Calculated properties

GGA-PBEsol predicts that heptascandium decachloride (#12) has a unit cell volume (Z = 2) of 801.7 Å³.
r²SCAN+rVV10 gives Na2AgAsS4 (#82) a cell volume (16 atoms) of 361.9 Å³ and a volume per atom of 22.62 Å³.
r²SCAN+rVV10 gives Th3O2Te3Cl2 (#11) a cell volume V of 493.2 Å³ and a number of atoms in the cell of 20.
AM05 predicts that KAlPH (#186) has a conventional cell volume of 162.7 Å³ and a number of atoms in the cell of 8.
PET-OMat-S (machine-learned potential) gives PtPdGeSi (#6) a unit cell volume (Z = 2) of 127.8 Å³.
GGA-PBEsol gives Na5PS (#123) a cell volume of 152.6 Å³ and a number of atoms in the cell of 7.
DFT-LDA predicts that Ba5Ga5Sn (#187) has a unit cell volume (Z = 1) of 313.7 Å³ and a volume per atom of 28.52 Å³.
DFT-LDA gives InGaPSb (#17) a unit cell volume of 208.8 Å³ and a number of formula units Z of 2.